Compound, Symmetry, Functional, Result
Co5 Pt6 Rh1, No. 71, DFT (r2SCAN), Vzz at the Rh nucleus -2.58 ×10²¹ V/m²; EFG asymmetry (Rh) 0.91
Nb1 O1 Ti1 Zr2, No. 123, DFT (r2SCAN), Vzz at the Zr nucleus 3.25 ×10²¹ V/m²; EFG asymmetry (Zr) 0.66; absolute value of eQV_zz/h at the zirconium nucleus 13.8 MHz; highest NQR transition frequency for Zr 3.88 MHz; Vzz at the Ti nucleus -3.32 ×10²¹ V/m²; EFG asymmetry (Ti) 0.00
Ce3 Np1 Rb3 S8, No. 166, r2SCAN+rVV10, Vzz at the Rb nucleus -5.13 ×10²¹ V/m²; EFG asymmetry (Rb) 0.31; absolute value of eQV_zz/h at the rubidium nucleus 16.6 MHz; highest NQR transition frequency for Rb 8.41 MHz
Fe1 Li1 N2 Na2, No. 72, r2SCAN+rVV10, Vzz at the Na nucleus 0.41 ×10²¹ V/m²; EFG asymmetry (Na) 0.40; absolute value of eQV_zz/h at the sodium nucleus 1.03 MHz; highest NQR transition frequency for Na 0.531 MHz; Vzz at the Li nucleus 0.08 ×10²¹ V/m²; EFG asymmetry (Li) 0.39
As2 Ir1 La2 O2 Rh1, No. 115, DFT (r2SCAN), Vzz at the La nucleus 4.26 ×10²¹ V/m²; EFG asymmetry (La) 0.06; absolute value of eQV_zz/h at the lanthanum nucleus 21.2 MHz; highest NQR transition frequency for La 4.54 MHz; EFG asymmetry (Rh) 0.00
Br4 Ca1 Fr2, No. 139, r2SCAN+rVV10, Vzz at the Fr nucleus -3.80 ×10²¹ V/m²; EFG asymmetry (Fr) 0.00; Vzz at the Ca nucleus -0.42 ×10²¹ V/m²; EFG asymmetry (Ca) 0.00; absolute value of eQV_zz/h at the calcium nucleus 0.415 MHz; highest NQR transition frequency for Ca 0.089 MHz
Cl1 F3 Te1, No. 76, r2SCAN+rVV10, Vzz at the Te nucleus -42.5 ×10²¹ V/m²; EFG asymmetry (Te) 0.17; Vzz at the Cl nucleus 26.3 ×10²¹ V/m²; EFG asymmetry (Cl) 0.07; absolute value of eQV_zz/h at the chlorine nucleus 52.0 MHz; highest NQR transition frequency for Cl 26.0 MHz
In1 S1 Se1 Zr1, No. 160, DFT (r2SCAN), Vzz at the In nucleus 10.0 ×10²¹ V/m²; EFG asymmetry (In) 0.00; absolute value of eQV_zz/h at the indium nucleus 187 MHz; highest NQR transition frequency for In 31.2 MHz; Vzz at the Zr nucleus -2.41 ×10²¹ V/m²; EFG asymmetry (Zr) 0.00
S2 Se1 Sr3, No. 164, r2SCAN+rVV10, Vzz at the Se nucleus 1.64 ×10²¹ V/m²; EFG asymmetry (Se) 0.00; Vzz at the S nucleus -0.33 ×10²¹ V/m²; EFG asymmetry (S) 0.00; absolute value of eQV_zz/h at the sulfur nucleus 0.556 MHz; highest NQR transition frequency for S 0.278 MHz
Au2 Mn1 Nb1, No. 123, DFT (r2SCAN), Vzz at the Nb nucleus 2.65 ×10²¹ V/m²; EFG asymmetry (Nb) 0.00; absolute value of eQV_zz/h at the niobium nucleus 20.5 MHz; highest NQR transition frequency for Nb 3.42 MHz; Vzz at the Mn nucleus 0.35 ×10²¹ V/m²; EFG asymmetry (Mn) 0.00
Bi2 Co1 O6 Zn1, No. 146, r2SCAN+U, Vzz at the Zn nucleus 2.15 ×10²¹ V/m²; EFG asymmetry (Zn) 0.00; absolute value of eQV_zz/h at the zinc nucleus 6.35 MHz; highest NQR transition frequency for Zn 1.90 MHz; Vzz at the Co nucleus -1.26 ×10²¹ V/m²; EFG asymmetry (Co) 0.00
Rh1 Ru2 Zr4, No. 166, DFT (r2SCAN), Vzz at the Ru nucleus -0.58 ×10²¹ V/m²; EFG asymmetry (Ru) 0.00; absolute value of eQV_zz/h at the ruthenium nucleus 6.45 MHz; highest NQR transition frequency for Ru 1.93 MHz; Vzz at the Rh nucleus -1.93 ×10²¹ V/m²; EFG asymmetry (Rh) 0.00
Cl6 Rb1 Tl2 U1, No. 146, r2SCAN+U, Vzz at the Rb nucleus 1.80 ×10²¹ V/m²; EFG asymmetry (Rb) 0.00; absolute value of eQV_zz/h at the rubidium nucleus 5.82 MHz; highest NQR transition frequency for Rb 2.91 MHz
Ag3 Ba2 Ga1 Ge4, No. 115, DFT (r2SCAN), Vzz at the Ba nucleus -3.71 ×10²¹ V/m²; EFG asymmetry (Ba) 0.99; absolute value of eQV_zz/h at the barium nucleus 21.2 MHz; highest NQR transition frequency for Ba 12.2 MHz; Vzz at the Ga nucleus -3.34 ×10²¹ V/m²; EFG asymmetry (Ga) 0.00
C2 Ga2 Mo1 Ta3, No. 156, DFT (r2SCAN), Vzz at the Mo nucleus -0.32 ×10²¹ V/m²; EFG asymmetry (Mo) 0.00; absolute value of eQV_zz/h at the molybdenum nucleus 0.168 MHz; highest NQR transition frequency for Mo 0.050 MHz
Al4 Sc1 Y3, No. 123, DFT (r2SCAN), Vzz at the Sc nucleus 0.59 ×10²¹ V/m²; EFG asymmetry (Sc) 0.00; absolute value of eQV_zz/h at the scandium nucleus 3.16 MHz; highest NQR transition frequency for Sc 0.676 MHz